Simulation summary

| crystal | space group | theory | remark | result |
|---|---|---|---|---|
| tohdite (Al$_{5}$O$_{8}$H) | - | r2SCAN shifted to the HSE06 gap | - | long-wavelength refractive index 1.69; electronic dielectric constant 2.86; index of refraction n for 589 nm light 1.70; static electronic birefringence 0.005; 589 nm birefringence 0.005; Abbe number 87 |
| tetragonal CePdIn₅ | P4/mmm, no. 123 | r²SCAN | - | unscreened plasma frequency 4.23 eV; root mean square (RMS) electron velocity on the Fermi surface 5.60 ×10⁵ m/s; product of electrical resistivity ρ and carrier mean free path λ 16.5 ×10⁻¹⁶ Ω m²; ω$_{p}$,min 3.34 eV; largest principal plasma frequency 4.61 eV; resistivity–mean free path product along the best axis 14.4 ×10⁻¹⁶ Ω m² |
| BaRhZnIn2 | P4/mmm | r²SCAN | - | unscreened plasma frequency 3.24 eV; root mean square (RMS) electron velocity on the Fermi surface 3.95 ×10⁵ m/s; product of electrical resistivity ρ and carrier mean free path λ 20.7 ×10⁻¹⁶ Ω m²; ω$_{p}$,min 3.22 eV; largest principal plasma frequency 3.27 eV; resistivity–mean free path product along the best axis 20.6 ×10⁻¹⁶ Ω m² |
| InLu$_{2}$S | R$\bar{3}$m | optB88-vdW | - | density of states within about 0.2 eV of the Fermi energy 0.424 states/eV per atom; Fermi velocity averaged over the Fermi surface 5.246 10⁵ m/s |
| ZnSrAsF | P4/nmm | r2SCAN+SOC | The undoped crystal's own electrons and holes change the coefficient by 10 μV/K or more up to 10¹⁸ per cm³ at 900 K, and the second set's often at heavier doping and lower temperature too. Those values hang on the gap, and on giving electrons and holes the same relaxation time. r2SCAN usually makes a gap too narrow. HSE06 gives these bands a gap of 1.42 eV | intrinsic a-axis conductivity per unit relaxation time (σ$_{a}$/τ) at T = 600 K 0.00076 ×10¹⁸ per Ω m s; intrinsic a-axis conductivity per unit relaxation time (σ$_{a}$/τ) at T = 900 K 0.034 ×10¹⁸ per Ω m s; relaxation-time-normalized electrical conductivity of the undoped crystal parallel to the c axis at 600 K 2.6e-05 ×10¹⁸ per Ω m s; relaxation-time-normalized electrical conductivity of the undoped crystal parallel to the c axis at 900 K 0.00086 ×10¹⁸ per Ω m s |
| rock-salt BaO | Fm-3m | derived from diffusion Monte Carlo on cohesion (with LDA's fixed nodes) and from the RPA on formation and cohesion (on r2SCAN's orbitals) | - | cohesive-energy deficit in the random-phase approximation (RPA) 0.11 eV/atom |
| SnZnCu$_{2}$SeS$_{3}$ | P1 | r²SCAN | signs depend on the cell's orientation | piezoelectric tensor component e$_{11}$ 0.00 C m⁻²; piezoelectric tensor component e$_{12}$ -0.01 C m⁻²; piezoelectric tensor component e$_{13}$ 0.01 C m⁻²; piezoelectric tensor component e$_{14}$ 0.11 C m⁻²; piezoelectric tensor component e$_{15}$ -0.04 C m⁻²; piezoelectric tensor component e$_{16}$ -0.03 C m⁻² |
| amorphous Hf54Y36Sr10 oxynitride with 20% N | - | r2SCAN with HSE06's shift | a learned potential made the glass | calculated optical band gap (Tauc) 3.91 eV; real part of the refractive index at 633 nm 2.141 |